DFT results

With r²SCAN+rVV10, we obtain for a P2O5(100) [Pnma]/CdSe(11-20) [P6_3mc] stack an ideal work of separation (W_sep) of 0.115 J m-2, a shortest film–substrate distance of 2.70 Å and an interface dipole barrier of -0.226 eV.
Calculations on a Ca3BiN(110) [Pm-3m]/Sr3SiO(100) [Pnma] stack with r²SCAN+rVV10 yield an ideal work of separation (W_sep) of 1.81 J m-2, a shortest film–substrate distance of 2.45 Å and an interface dipole barrier of 0.09 eV.
Calculations on a KNdTe2(0001) [R-3m]/KErTe2(0001) [R-3m] stack, fit 3 with r²SCAN+rVV10 yield an ideal work of separation (W_sep) of 1.06 J m-2, a shortest film–substrate distance of 3.47 Å and an interface dipole barrier of -0.0231 eV.
Calculations on Pcca BiGaO3(001) on Fm-3m MgS(100) with r²SCAN+rVV10 yield an ideal work of separation (W_sep) of 0.992 J m-2, a shortest film–substrate distance of 1.98 Å and an interface dipole barrier of 0.0405 eV.
With r²SCAN+rVV10, we obtain for a CdZnTe2(100) [P-4m2] [zincblende (110)]/Bi2SiO5(110) [Cmc2_1] stack an ideal work of separation (W_sep) of 0.414 J m-2, a shortest film–substrate distance of 2.17 Å and an interface dipole barrier of 1.02 eV.
Calculations on a ZnGeAs2(101) [I-42d]/AgInS2(101) [I-42d] stack, fit 2 with r²SCAN+rVV10 yield an ideal work of adhesion of 0.75 J m-2 and a shortest cross-interface distance d_min of 2.34 Å.
Calculations on a GeTe(111) [Fm-3m]/Cs2SnCl6(111) [Fm-3m] stack with r²SCAN+rVV10 yield an ideal work of separation (W_sep) of 0.19 J m-2, a shortest film–substrate distance of 3.44 Å and an interface dipole barrier of 0.35 eV.
With r²SCAN+rVV10, we obtain for an Ag2F(10-10) [P-3m1]/NaInSe2(10-14) [R-3m] stack (remark: this method failed a lab check: work of separation) an ideal work of separation (W_sep) of 0.886 J m-2.
With r²SCAN+rVV10, we obtain for a Dy2O3(110) [Ia-3]/K2O(110) [Fm-3m] stack an ideal work of separation (W_sep) of 1.24 J m-2, a shortest film–substrate distance of 2.09 Å and an interface dipole barrier of 0.937 eV.
Calculations on a SnF3(100) [Fm-3m]/SrS2(001) [I4/mcm] stack with r²SCAN+rVV10 yield an ideal work of separation (W_sep) of 1.37 J m-2 and a shortest film–substrate distance of 2.39 Å.
Calculations on a SnO2(110) [P4_2/mnm]/MnF2(110) [P4_2/mnm] stack with r²SCAN+rVV10 yield an ideal work of separation (W_sep) of 2.02 J m-2, a shortest film–substrate distance of 2.03 Å and an interface dipole barrier of 0.515 eV.
With r²SCAN+rVV10, we obtain for Fd-3m Ge(110) on Pm-3m BaZrO3(100), fit 4 an ideal work of separation (W_sep) of 0.630 J m-2, a shortest film–substrate distance of 1.84 Å and an interface dipole barrier of 1.15 eV.
Calculations on an AgGaTe2(110) [I-42d]/CdSnAs2(110) [I-42d] stack with r²SCAN+rVV10 yield an ideal work of adhesion of 1.05 J m-2, a shortest cross-interface distance d_min of 2.41 Å and an interface dipole potential step of 0.03 eV.
Calculations on an Ag(111) [Fm-3m]/CaNb2O4(010) [Pbcm] stack with r²SCAN+rVV10 (remark: this method failed a lab check: work of separation) yield an ideal work of separation (W_sep) of 1.02 J m-2.
With r²SCAN+rVV10, we obtain for a Pt(001)/RuO2(110) (rutile structure) stack a separation work of 2.01 J m-2, an adhesion energy Wad (capped at twice the metal's surface energy) of 2.01 J m-2, a contact angle of 101 deg and an interfacial spacing d of 1.55 Å.
With r²SCAN+rVV10, we obtain for a CdSiAs2(110) [I-42d]/La2Si2O7(001) [P2_1/c] stack an ideal work of separation (W_sep) of 0.775 J m-2, a shortest film–substrate distance of 1.70 Å and an interface dipole barrier of 0.673 eV.